{"formula": "CdSnO3", "sg": "C2/m", "xc": "r2SCAN meta-GGA", "conventional cell volume [Å³]": 274.0, "number of formula units Z": 4}
{"formula": "YIn3O3", "sg": "P4/nmm", "xc": "r2SCAN meta-GGA", "conventional cell volume (Z = 2) [Å³]": 239.8, "volume per atom [Å³]": 17.13}
{"formula": "BaAl2TiO6", "sg": "R32", "xc": "rigid-ion Morse (force field)", "conventional cell volume (hexagonal axes) [Å³]": 335.9, "number of atoms in the cell": 30}
{"formula": "InGa5P6", "sg": "P3m1", "xc": "PET-OMAD-S (machine-learned potential)", "conventional cell volume (12 atoms) [Å³]": 251.7}